Calculated properties

compound; case; functional; remark; result
amorphous Al₂MgO₄; point defect F_{O}; HSE; "this method missed its lab check; a learned potential made the glass"; standard deviation over sites of the vertical level above valence band (charge 0 to +1) 0.59 eV
amorphous Al₂HfO₅; point defect Cᵢ; HSE; "this method missed its lab check; a learned potential made the glass; only 3 of 6 sites gave a value"; standard deviation over sites of the vertical level above valence band (charge +2 to +3) 0.34 eV
amorphous Al2SiO5; C on O's site; HSE; "this method missed its lab check; a learned potential made the glass; HSE06 spreads holes too much in silica"; standard deviation over sites of the vertical level above valence band (charge -2 to -1) 0.59 eV
amorphous Al2O3; In on Al's site; HSE; "this method missed its lab check; a learned potential made the glass; often inside a band"; standard deviation over sites of the vertical level above valence band (charge -1 to -2) 0.40 eV
amorphous InGaZnO₄; point defect C_{Zn}; HSE; "this method missed its lab check; a learned potential made the glass; only 3 of 6 sites gave a value"; standard deviation over sites of the vertical level above valence band (charge 0 to +1) 0.15 eV
amorphous ZrSiO₄; point defect Clᵢ; HSE; "this method missed its lab check; a learned potential made the glass; only 3 of 6 sites gave a value; often inside a band"; standard deviation over sites of the vertical level above valence band (charge 0 to +1) 0.15 eV
amorphous TiO2; F on O's site; HSE; "this method missed its lab check; a learned potential made the glass"; standard deviation over sites of the vertical level above valence band (charge 0 to +1) 0.20 eV
amorphous HfO₂; point defect Ti_{Hf}; HSE; "this method missed its lab check; a learned potential made the glass"; "standard deviation over sites of the vertical level above valence band (charge 0 to -1) 0.20 eV; standard deviation over sites of the vertical level above valence band (charge -1 to 0) 0.14 eV; standard deviation over sites of the vertical level above valence band (charge -2 to -1) 0.16 eV"
amorphous WO₃; point defect Sb_{W}; HSE; "this method missed its lab check; a learned potential made the glass; only 3 of 6 sites gave a value"; standard deviation over sites of the vertical level above valence band (charge -2 to -3) 0.34 eV
amorphous Nb₂O₅; point defect F_{O}; HSE; "this method missed its lab check; a learned potential made the glass"; standard deviation over sites of the vertical level above valence band (charge 0 to +1) 0.46 eV
amorphous Hf₂Si₂N₂O₅; point defect Pt_{Si}; HSE; "this method missed its lab check in oxides; a learned potential made the glass; only 3 of 6 sites gave a value"; standard deviation over sites of the vertical level above valence band (charge 0 to +1) 0.66 eV
amorphous Y₂O₃; point defect Vac_{O}; HSE; "this method missed its lab check; a learned potential made the glass; often inside a band"; standard deviation over sites of the vertical level above valence band (charge +1 to 0) 0.34 eV
amorphous La2O3; Y on La's site; HSE; "this method missed its lab check; a learned potential made the glass"; standard deviation over sites of the vertical level above valence band (charge +1 to 0) 0.11 eV